According to PET-OMat-S (machine-learned potential), Mn3S4 (Fd-3m) (remark: not the ground state) has a unit-cell volume of 1043 Å³ and a number of formula units Z of 8.
At the PET-OMAD-S (machine-learned potential) level, tetragonal Pt2LiZn (P4/mmm) shows a unit-cell volume of 52.48 Å³ and a number of formula units Z of 1.
At the SOGGA level, tetragonal LaIrGa3 (I4mm) shows a unit-cell volume of 191.9 Å³ and a number of atoms in the cell of 10.
According to PET-OMAD-S (machine-learned potential), orthorhombic MoPbS4 (Cmmm) has a unit-cell volume of 276.3 Å³, a number of formula units Z of 2 and a volume per atom of 23.03 Å³.
According to PET-OMat-S (machine-learned potential), Ni7Al2Ge2 (P-6m2) has a unit-cell volume of 135.7 Å³ and a number of formula units Z of 1.
At the DFT (LDA) level, tetragonal BaIrPb (P4/nmm) shows a unit-cell volume of 164.7 Å³ and a number of formula units Z of 2.
At the hybrid DFT (HSE06) level, orthorhombic TaVAl (Imma) shows a unit-cell volume (12 atoms) of 183.6 Å³.
According to r2SCAN+rVV10, tetragonal Li2SrGeTe4 (I-42m) has a unit-cell volume of 481.4 Å³ and a number of formula units Z of 2.
According to DFT (r2SCAN), ErV2Ga4 (I4/mmm) has a unit-cell volume (Z = 2) of 228.6 Å³.
According to r2SCAN+SOC, tetragonal TiWZn4 (P4/mmm) has a unit-cell volume (Z = 1) of 86.83 Å³ and a volume per atom of 14.47 Å³.
At the DFT (r2SCAN) level, Ti4PtCu (Cmmm) shows a unit-cell volume of 187.0 Å³ and a number of formula units Z of 2.
At the PET-OMAD-S (machine-learned potential) level, tetragonal Zr2MoGa2 (P4/mbm) shows a unit-cell volume (Z = 2) of 176.3 Å³ and a volume per atom of 17.63 Å³.
According to DFT (PBEsol), trigonal InGa4AlN6 (P3) has a unit-cell volume of 141.6 Å³ and a number of formula units Z of 1.
At the r2SCAN+rVV10 level, tetragonal Cu2TaPN4 (I-4) shows a unit-cell volume of 174.6 Å³, a number of formula units Z of 2 and a volume per atom of 10.91 Å³.
According to DFT (r2SCAN), NaLi4Mg4Zn6Al5Te20 (I-4) has a unit-cell volume of 2450 Å³, a number of formula units Z of 2 and a volume per atom of 30.62 Å³.
At the r2SCAN+U level, orthorhombic CrSnF5 (Immm) shows a unit-cell volume of 221.9 Å³ and a number of formula units Z of 2.
According to HSEsol+SOC, tetragonal Zr4GaSi (I422) has a unit-cell volume of 232.4 Å³ and a number of formula units Z of 2.
According to revTPSS, tetragonal In2GaPAs2 (I-4m2) has a unit-cell volume (12 atoms) of 308.8 Å³.
According to DFT (r2SCAN), Ti2Pt2AlSb (I-42d) has a unit-cell volume of 451.7 Å³ and a number of formula units Z of 4.
At the PET-MAD-S 1.6 (machine-learned potential) level, trigonal GaAl3N3As (P3m1) shows a unit-cell volume (Z = 1) of 103.9 Å³.
At the hybrid DFT (HSE06) level, orthorhombic LiHgSeBr (Pmm2) shows a unit-cell volume (Z = 3) of 333.8 Å³.
According to vdW-DF-C09, cubic NaPbCoH6 (F-43m) has a unit-cell volume of 369.8 Å³, a number of formula units Z of 4 and a volume per atom of 10.27 Å³.
At the DFT (r2SCAN) level, monoclinic KN3 (C2/m) shows a unit-cell volume (8 atoms) of 133.7 Å³.
According to PET-MAD-S 1.6 (machine-learned potential), monoclinic IrPTe (P21/c) has a unit-cell volume of 232.4 Å³ and a number of atoms in the cell of 12.